{"formula": "tetragonal AgInSe₂(101)/tetragonal CdGeAs₂(101) interface, lattice match 2", "xc": "r2SCAN+rVV10 with dielectric-dependent hybrid r2SCAN band edges", "remark": "this method missed its lab check", "valence-band offset (AgInSe₂ minus CdGeAs₂) [eV]": -0.42, "conduction-band offset (AgInSe₂ minus CdGeAs₂) [eV]": 0.17}
{"formula": "LiCo₆Ge₆", "sg": "P-31m", "case": "Ga_Ge (site 3 of 3), 1 out of 18", "xc": "r2SCAN", "substitutional energy [eV]": 0.18}
{"formula": "NaScS₂", "sg": "R-3m", "xc": "r2SCAN", "atomic volume [Å³ per atom]": 20.1}
{"formula": "Pt₃CuAg₂", "sg": "P-3m1", "xc": "r2SCAN", "crystallographic density D_x [g/cm^3]": 15.72, "energy relative to competing phases [meV/atom]": 4, "cohesive energy (E_coh) [eV per atom]": 4.56, "electronic DOS g(E_F) [per eV per atom]": 0.39}
{"formula": "C₁₀H₁₃ClN₄O", "sg": "Cc", "xc": "r2SCAN+rVV10", "E(VB) − E(VB−1) [eV]": 0.00}
{"formula": "CaBi(BO₃)₂", "sg": "R-3", "case": "temperature: 300 K", "xc": "r2SCAN", "lattice thermal conductivity (k_L) [W/(m K)]": 3.7, "isotopically pure lattice thermal conductivity [W/(m K)]": 3.8, "lattice contribution to the thermal conductivity with 100 nm grains [W/(m K)]": 2.8, "phonon thermal diffusivity [mm²/s]": 1.6, "constant-volume heat capacity [MJ/(m³ K)]": 2.30, "anharmonic phonon linewidth as a percentage of phonon frequency (weighted by heat capacity)": 2.2}
{"formula": "Cs₂Te₃", "sg": "Cmc2₁", "xc": "r2SCAN", "calculated E_g (direct) [eV]": 0.901}
{"formula": "Ca₆Ir₂Ag", "sg": "Immm", "case": "V_Ca×, 8m position at fractional coordinates 0.3, 0, 0.25, under calcium-rich conditions", "xc": "r2SCAN", "defect formation energy without geometry optimisation [eV]": 1.99}